{"formula": "orthorhombic Mo5Zr", "sg": "#65", "xc": "OFR2", "DOS within ~0.2 eV of E_F [states/eV per atom]": 0.490}
{"formula": "tetragonal Sc4AsS3", "sg": "#139", "case": "(100) surface, 10.4 Å slab", "xc": "WC", "DOS within ~0.2 eV of E_F [states/eV per atom]": 0.586}
{"formula": "orthorhombic Mo8W3Nb", "sg": "#65", "case": "(010) surface, 14.1 Å slab", "xc": "PBEsol", "DOS within ~0.2 eV of E_F [states/eV per atom]": 0.732}
{"formula": "monoclinic AgSr2", "sg": "#12", "case": "(010) surface, 8.6 Å slab", "xc": "PBEsol", "DOS within ~0.2 eV of E_F [states/eV per atom]": 0.804}
{"formula": "tetragonal U2PN2", "sg": "#139", "xc": "BEEF-vdW", "DOS within ~0.2 eV of E_F [states/eV per atom]": 1.484, "degree of spin polarisation around E_F [%]": 99.25, "largest local spin magnetic moment μ_spin [μB]": 1.597, "experiment": "U2PN2 (P-3m1): ordered moment = 1.7 μB (for U, 4.2 K)"}
{"formula": "orthorhombic yttrium monocarbide (YC)", "sg": "#63", "case": "at the lattice parameters of YB", "xc": "r2SCAN", "DOS within ~0.2 eV of E_F [states/eV per atom]": 0.503, "mean carrier speed at the Fermi energy [10⁵ m/s]": 4.558}
{"formula": "orthorhombic PbSn3Si2", "sg": "#44", "xc": "optB88-vdW", "DOS within ~0.2 eV of E_F [states/eV per atom]": 0.116}
{"formula": "tetragonal Al2ZnPtY", "sg": "#107", "xc": "LDA", "DOS within ~0.2 eV of E_F [states/eV per atom]": 0.481}
{"formula": "tetragonal Ga2Nb6C", "sg": "#123", "xc": "HSE06", "DOS within ~0.2 eV of E_F [states/eV per atom]": 0.435}
{"formula": "orthorhombic Ni3YSi2", "sg": "#65", "xc": "HISS", "DOS within ~0.2 eV of E_F [states/eV per atom]": 0.402}
{"formula": "D022 Pd3Ta", "sg": "#139", "xc": "AM05", "DOS within ~0.2 eV of E_F [states/eV per atom]": 0.353, "mean carrier speed at the Fermi energy [10⁵ m/s]": 5.331}
{"formula": "MnCo2Sn", "sg": "Fm-3m", "case": "+1.12% shear strain between [110] and [001]", "xc": "HSE06", "DOS within ~0.2 eV of E_F [states/eV per atom]": 0.579, "degree of spin polarisation around E_F [%]": -61.47, "largest local spin magnetic moment μ_spin [μB]": 4.089, "experiment": "unstrained MnCo2Sn (L2_1, Fm-3m): ordered moment = 3.6 μB (for Mn)"}